| Crystal | Symmetry | Method | Result |
|---|---|---|---|
| Ba4OCl6 | P63mc | r2SCAN+rVV10 | number of 5p electrons per barium atom in filled states 6.0; normalized first moment of the occupied Ba 5p projected density of states about the VBM -10.84 eV; number of 2p electrons per oxygen atom in filled states 5.5; normalized first moment of the occupied O 2p projected density of states about the VBM -0.14 eV; number of 3p electrons per chlorine atom in filled states 5.8; normalized first moment of the occupied Cl 3p projected density of states about the VBM -1.97 eV |
| Cu(CO)(HSO4) | P21/c | r2SCAN+rVV10 | number of 3p electrons per sulfur atom in filled states 1.3; normalized first moment of the occupied S 3p projected density of states about the VBM -7.80 eV; number of 2p electrons per oxygen atom in filled states 4.8; normalized first moment of the occupied O 2p projected density of states about the VBM -4.96 eV |
| Pd₄SrP₂ | Cmmm | r²SCAN | number of 4d electrons per palladium atom in filled states 9.3; occupied Pd 4d band center relative to the Fermi level -3.07 eV; number of 3p electrons per phosphorus atom in filled states 3.7; occupied P 3p band center relative to the Fermi level -4.41 eV |
| TiScSb | I4/mmm | r²SCAN | number of 5p electrons per antimony atom in filled states 4.0; occupied Sb 5p band center relative to the Fermi level -3.48 eV |
| ZnPt₃Ca₂Si₄ | P-4m2 | r²SCAN | number of 5d electrons per platinum atom in filled states 9.1; occupied Pt 5d band center relative to the Fermi level -4.38 eV; number of 3d electrons per zinc atom in filled states 9.9; occupied Zn 3d band center relative to the Fermi level -7.72 eV; number of 3p electrons per silicon atom in filled states 3.2; occupied Si 3p band center relative to the Fermi level -3.74 eV |
| ZrSc | Cmcm | r²SCAN | number of 3d electrons per scandium atom in filled states 1.7; occupied Sc 3d band center relative to the Fermi level -0.99 eV; number of 4d electrons per zirconium atom in filled states 3.3; occupied Zr 4d band center relative to the Fermi level -1.19 eV |
| Al₃Ni₂La₅ | Cmcm | r²SCAN | number of 3p electrons per aluminum atom in filled states 2.2; occupied Al 3p band center relative to the Fermi level -1.64 eV |
| Sn₂Ga₃Mg₈ | Cmmm | r²SCAN | number of 4s electrons per gallium atom in filled states 1.6; occupied Ga 4s band center relative to the Fermi level -5.91 eV; number of 4p electrons per gallium atom in filled states 3.2; occupied Ga 4p band center relative to the Fermi level -2.31 eV; number of 5s electrons per tin atom in filled states 1.7; occupied Sn 5s band center relative to the Fermi level -7.56 eV |